DFT results

Ga2STe2 (space group Cm) by r2SCAN -> atomic volume 29.3 Å3/atom
GdIrAl2 (space group Cmcm) by r²SCAN, quasi-harmonic to first order -> average linear CTE at room temperature (r2SCAN) 8.31 ppm/K, average linear thermal expansion coefficient from 300 to 1000 K calculated with r2SCAN 8.8 ppm/K, mode-averaged Grüneisen parameter at room temperature calculated with the r²SCAN functional 1.15, α_V B_T (300 K, r²SCAN) 2.31 MPa/K
Pb2CoZnO2Se2 (space group P3m1) by HISS (remark: not the ground state) -> calculated electronic band gap 2.40 eV
Fe3Co2 (space group I4/mmm) by WC -> net magnetization 2.22 μB per atom
HfIrGa5 (space group P4/mmm) by r2SCAN -> atomic volume 16.9 Å3/atom
Hf0.72Sr0.28Ox glass by r²SCAN+rVV10 (remark: a learned potential made the glass; this method failed its lab check; its conductivities tend to be low) -> Allen-Feldman thermal conductivity at 100 K 0.390 W/m-K, Allen-Feldman thermal conductivity at 150 K 0.516 W/m-K, Allen-Feldman thermal conductivity at 200 K 0.609 W/m-K, Allen-Feldman thermal conductivity at 250 K 0.675 W/m-K, Allen-Feldman thermal conductivity at 400 K 0.779 W/m-K, Allen-Feldman thermal conductivity at 500 K 0.811 W/m-K
Cs2Pd3S4 (space group P63/mmc) by r²SCAN+SOC -> spin splitting ΔE_VB 0.00 meV, spin-splitting parameter α of the valence band 0.00 eV Å, CB spin splitting 0.00 meV, k-linear conduction-band spin-splitting coefficient 0.00 eV Å
V contact to ZnSe(001) by r2SCAN -> interface energy 0.52 J/m2
TmCoIn5 (space group P4/mmm) by r2SCAN -> reflectance (λ = 450 nm) 62 %, reflectance (λ = 550 nm) 66 %, reflectance (λ = 633 nm) 59 %, reflectance (λ = 650 nm) 58 %
In3Al2AsSb4 (space group R3m) by r2SCAN -> lowest zone-center optical phonon frequency (negative if imaginary) 29.35 cm⁻¹
Fe2Pd8Te (space group C2/m) by r2SCAN -> d_NN(Fe–Pd) 2.54 Å, d_NN(Pd–Te) 2.68 Å
β-Li3TaO4 (space group C2/c), W on Ta's site by HSE06 -> (+/0) thermodynamic transition level above the valence band edge 4.17 eV, (+/0) thermodynamic transition level below the conduction band edge 2.04 eV, (0/-) thermodynamic transition level above the valence band edge 4.82 eV, (0/-) thermodynamic transition level below the conduction band edge 1.39 eV, (-/2-) thermodynamic transition level above the valence band edge 5.12 eV, (-/2-) thermodynamic transition level below the conduction band edge 1.09 eV
Cs2Hg2GeBr4 (space group I4/mmm) by r²SCAN+rVV10 -> energy above the convex hull 33 meV/atom, cohesive energy per atom 2.56 eV atom⁻¹, calculated density 5.93 g/cc, formation energy with SOC -1.101 eV atom⁻¹
SiI2F2 (space group Fmm2) by SCAN -> calculated density 3.33 g/cc
Mg2ScSbO6 (space group R3), conduction-band electrons by r²SCAN+SOC -> max. power factor/τ (Seebeck magnitude ≥ 100 μV/K, T = 300 K) 2.9 ×10¹⁰ W/(m K² s)
Sc3Hf5N8 (space group R-3m) by r2SCAN -> ρλ product along the least favorable axis 10.6 ×10⁻¹⁶ Ω m²
BaSr8MgLa2 (space group Imm2) by r²SCAN+SOC (remark: doubtful: it includes the strain energy of another functional's geometry) -> formation enthalpy 0.13 eV atom⁻¹
AlCrTaO6 (space group P42nm) by r²SCAN+U -> magnetic moment on the chromium atom 1.77 μ_B
Im-3m Na(110) on Pm-3m TmAu(110) by r²SCAN+rVV10 -> work of separation W_sep 1.01 J/m2, minimum atom–atom distance between film and substrate 2.91 Å, contact potential difference Φ(Na) − Φ(TmAu) -0.761 eV
CuSeS (space group P213) by r2SCAN -> average partial charge on copper by Bader partitioning 0.61 e, average partial charge on selenium by Bader partitioning -0.11 e, average partial charge on sulfur by Bader partitioning -0.50 e
Fe2Al3 (space group I4/mmm) by r2SCAN -> calculated density 5.15 g/cc, formation energy with respect to competing phases 56 meV/atom, cohesive energy per atom 4.22 eV atom⁻¹, density of states at the Fermi energy 0.54 per eV per atom
MgO (space group Fm-3m), N on O's site next to Ti on Mg's site by HSE06 (remark: N_O(+4) may not be converged) -> complex binding energy (p-type limit, E_F = E_v, positive if bound) -1.55 eV
GaOsO4 (space group I41md), osmium-189 Mössbauer spectra by r2SCAN -> Os Mössbauer isomer shift with respect to the ¹⁸⁹Ir source -0.09 mm/s
HfMo2SiC4 (space group P3m1) by SevenNet-l3i5 (machine-learned potential) (remark: doubtful: it relaxed to a cell whose proportions differ from the given one's by over 8%) -> lowest zone-center optical phonon frequency (negative if imaginary) 37.03 cm⁻¹